Simulation summary

Ta5Ge2C3 (R-3m) was studied in PET-OMAD-S (machine-learned potential), where its elastic tensor component C44 equals 166.5 GPa, its Poisson's ratio from the Hill-averaged bulk and shear moduli equals 0.292, its aggregate compressional wave velocity V_P equals 5.088 km/s, its polycrystalline transverse sound velocity equals 2.759 km/s and its Debye temperature from elastic constants equals 386.9 K.
Within HSE06, LiAgBiAsO6 (R3, No. 146) is found to have a volume of 13.3 Å^3/atom.
layered lithium trititanate was studied in r²SCAN, where its centroid of the Li-projected phonon DOS equals 362 cm-1, its centroid of the Ti-projected phonon DOS equals 327 cm-1 and its centroid of the O-projected phonon DOS equals 440 cm-1.
Within r2SCAN+SOC, C26H34N4O10 (P-1, No. 2) is found to have a spin splitting of the valence band of 0.00 meV, a spin-splitting parameter α of the valence band of 0.00 eV Å, a conduction-band spin splitting of 0.00 meV and a spin-splitting parameter α of the conduction band of 0.00 eV Å.
Within r²SCAN, scheelite-type NaTmMo2O8 (I-4, No. 82) (remark: 4f levels left out) is found to have a convex hull distance ΔE_hull of 0.0 meV per atom and a calculated density of 5.78 g/cm^3.
LaPtGe2 (Immm, No. 71) was studied in r²SCAN, where its colour parameter L* equals 74, its colour parameter a* equals 0.00, its CIE 1976 b* coordinate equals 0.00 and its CIE 1976 a,b chroma equals 0.00.
Within r2SCAN+SOC, conduction-band electrons in Ba3Zr2O7 (I4/mmm, No. 139) is found to have a maximum PF/τ at room temperature of 5.6 ×10¹⁰ W/(m K² s), a maximum PF/τ at 600 K of 16 ×10¹⁰ W/(m K² s) and a maximum PF/τ at 900 K of 34 ×10¹⁰ W/(m K² s).
Within TM, a free-standing 2D crystal of In2SSe2 (C2/m, No. 12) (1 layer) is found to have a valence band maximum below the vacuum level of 6.22 eV.
Pnma NiSi(001) on Pnma SrIn2O4(101), fit 4 was studied in r2SCAN+rVV10 with HSE06 band edges (remark: this method failed a lab check: a barrier's change between two metals on one substrate), where its Schottky barrier Φ_n equals -0.110 eV and its Schottky barrier Φ_p equals 3.60 eV.
PdPtAu2Cu2In2 (C222, No. 21) was studied in r²SCAN, where its aggregate compressional wave velocity V_P equals 3.758 km/s, its polycrystalline transverse sound velocity equals 1.469 km/s and its Debye temperature from elastic constants equals 196.6 K.
Within r2SCAN+rVV10, C10H14N8NiO2 (C2/m, No. 12) is found to have an unsigned quadrupole coupling constant (QCC) of O of 6.80 MHz and a highest-frequency O NQR line of 1.87 MHz.
Within r2SCAN+rVV10, In5Bi2Te (Cm, No. 8) is found to have a 5s-projected electron count per In site in the occupied bands of 1.4, an occupied In 5s band centre relative to E_F of -4.90 eV, a 5p-projected electron count per In site in the occupied bands of 1.7, a 6s-projected electron count per Bi site in the occupied bands of 1.8, an occupied Bi 6s band centre relative to E_F of -10.78 eV and a 6p-projected electron count per Bi site in the occupied bands of 3.1.
TiOsGe (Ima2) was studied in r²SCAN, where its N(E_F) with SOC equals 0.28 per eV per atom.
Within r²SCAN, a (010)-cut slab of Al2Cu (about 8 Å thick ({110} on the underlying cubic axes)) is found to have a calculated bandgap of 0.00 eV.
An I substitutional on Se in BiSiSe3 (R-3, No. 148) (in the growth that favours it most) was studied in r2SCAN+rVV10 with HSE06 band edges (remark: further charges may be stable), where its formation energy E_f of the defect with charge +1 for a Fermi level at the top of the valence band equals 0.50 eV and its formation energy E_f of the defect with charge -1 for a Fermi level at the top of the valence band equals 2.43 eV.
Interstitial Si in CaSi2O5 (P-1, No. 2) was studied in r2SCAN with HSE06 band edges, where its emission FWHM at room temperature for electron capture in charge state +3 equals 0.90 eV.
Within a learned potential, a-S28Se52Si20 is found to have a mass density (ρ) of 2.887 g/cm^3, a number density of 31.239 atoms/nm³ and an average number of nearest neighbors per atom of 2.405.
a Ru(10-11)/cubic C(110) stack, fit 2 was studied in r2SCAN+rVV10, where its d_min (film–substrate) equals 2.00 Å.
SrCaMgGa (F-43m, No. 216) was studied in r²SCAN, where its DOS at the Fermi level equals 0.57 per eV per atom.
Within r²SCAN, Ta2MnRu (Fm-3m, No. 225) is found to have an avg. Bader charge (Ta) of 1.00 e, an avg. Bader charge (Mn) of -0.48 e and an avg. Bader charge (Ru) of -1.52 e.
HfTiZn (P4/nmm) was studied in r²SCAN, where its Re ε_r at 633 nm wavelength equals 5.2 and its imaginary dielectric function ε_2(633 nm) equals 24.
Within r²SCAN, Li3Pa3VSe8 (R-3m, No. 166) is found to have a N(E_F) with SOC of 0.68 per eV per atom.
Within r2SCAN+rVV10, CsAmSe2 (R-3m, No. 166) is found to have a reflectance trough wavelength of 420 nm and a dip reflectance of 15 %.
K2MgSnBr6 (P2_1/c, No. 14) was studied in r2SCAN+rVV10, where its volume equals 31.1 Å^3/atom.
silver pyrosilicate (Ag6Si2O7) (C2/m, No. 12) was studied in HSE06 (remark: doubtful: it includes the strain energy of another functional's geometry), where its formation energy equals -1.19 eV atom⁻¹.
Within HSE06, Sc2MnZrO6 (R3, No. 146) (on the lattice of Sc2MnTiO6) is found to have a highest spin magnetic moment among all atomic sites of 4.537 Bohr magnetons.
Within r²SCAN, the AgRhF6(10-1) surface (P-1, No. 2) (F termination above 2 F) is found to have a γ_surf of 0.25 J m-2.
Within r²SCAN, Ti4MoFe3 (P4/mmm) is found to have a reflectance at a wavelength of 450 nm of 58 %, a reflectance at a wavelength of 550 nm of 59 %, a reflectance at a wavelength of 633 nm of 61 % and a reflectance at a wavelength of 650 nm of 60 %.
Sr2Pt2Cd (Immm) was studied in SCAN (remark: doubtful: it includes the strain energy of another functional's geometry), where its formation energy equals -0.87 eV atom⁻¹.
Within r²SCAN, Ti3Pd5 (P4/mmm) (+3% biaxial strain in the (001) plane, other dimensions held) (remark: without LO-TO splitting) is found to have a top zone-centre optical mode of 240 cm-1.
Dy2VO5 (P2_1/c, No. 14) was studied in r2SCAN+U, where its V_zz at the V nucleus equals -4.48 ×10²¹ V/m², its η_Q(V) equals 0.53, its unsigned quadrupole coupling constant (QCC) of V equals 5.63 MHz and its highest-frequency V NQR line equals 1.17 MHz.
Within r²SCAN, ordered CuGa0.5Al0.5S2 (I-4, No. 82) (remark: signs depend on the cell's orientation) is found to have a r41 of -0.99 pm/V, a r63 of -0.93 pm/V, a r51 of 0.20 pm/V and a r13 of 0.18 pm/V.